Calculations on A7 Sb (at 2 gigapascals) with LDA yield a Drude plasma energy ħω_p averaged over directions of 2.996 eV, a basal-plane Drude plasma energy ħω_p of 3.400 eV, a Drude ħω_p (c-axis component) of 1.951 eV, a ρ_0λ averaged over transport directions of 59.71 10⁻¹⁶ Ω m², a (ρλ)_ab of 47.77 10⁻¹⁶ Ω m² and an out-of-plane (c-axis) ρλ product of 119.4 10⁻¹⁶ Ω m².
Calculations on CsCl-type RuSi with PBEsol yield a Drude plasma energy ħω_p averaged over directions of 5.781 eV and a ρ_0λ averaged over transport directions of 16.80 10⁻¹⁶ Ω m².
With r²SCAN, we obtain for AlB2-type TiB2 (remark: doubtful) a Drude plasma energy ħω_p averaged over directions of 3.653 eV, a basal-plane Drude plasma energy ħω_p of 3.729 eV and a Drude ħω_p (c-axis component) of 3.496 eV.
With r²SCAN, we obtain for D022 NbAl3 (remark: doubtful) a Drude plasma energy ħω_p averaged over directions of 1.599 eV, a basal-plane Drude plasma energy ħω_p of 1.564 eV, a Drude ħω_p (c-axis component) of 1.665 eV and an out-of-plane (c-axis) ρλ product of 70.72 10⁻¹⁶ Ω m².
With RPBE, we obtain for CsCl-type IrAl a Drude plasma energy ħω_p averaged over directions of 4.349 eV and a ρ_0λ averaged over transport directions of 22.95 10⁻¹⁶ Ω m².
With r²SCAN, we obtain for LiGa (Fd-3m) (-3% biaxial strain in the (001) plane) a Drude plasma energy ħω_p averaged over directions of 2.311 eV, a basal-plane Drude plasma energy ħω_p of 2.222 eV, a Drude ħω_p (c-axis component) of 2.479 eV, a ρ_0λ averaged over transport directions of 59.56 10⁻¹⁶ Ω m², a (ρλ)_ab of 66.03 10⁻¹⁶ Ω m² and an out-of-plane (c-axis) ρλ product of 49.81 10⁻¹⁶ Ω m².
With PBEsol, we obtain for TaNb2 (Fd-3m) a Drude plasma energy ħω_p averaged over directions of 4.365 eV, a ρ_0λ averaged over transport directions of 12.80 10⁻¹⁶ Ω m², a Poisson's ratio ν_H in the Hill approximation of 0.354, an aggregate compressional wave velocity V_P of 4.972 km/s, a polycrystalline shear wave velocity of 2.362 km/s and a θ_D from the mean sound velocity of 301.4 K.
Calculations on NaCl-type ScAs with PBEsol yield a Drude plasma energy ħω_p averaged over directions of 3.124 eV, a ρ_0λ averaged over transport directions of 37.56 10⁻¹⁶ Ω m², a Poisson's ratio ν_H in the Hill approximation of 0.245, an aggregate compressional wave velocity V_P of 5.800 km/s, a polycrystalline shear wave velocity of 3.369 km/s and a θ_D from the mean sound velocity of 411.3 K.
Calculations on Mg3In2 (R-3m) with PBEsol yield a Drude plasma energy ħω_p averaged over directions of 8.666 eV, a basal-plane Drude plasma energy ħω_p of 8.683 eV, a Drude ħω_p (c-axis component) of 8.633 eV, a ρ_0λ averaged over transport directions of 8.258 10⁻¹⁶ Ω m², a (ρλ)_ab of 8.207 10⁻¹⁶ Ω m² and an out-of-plane (c-axis) ρλ product of 8.363 10⁻¹⁶ Ω m².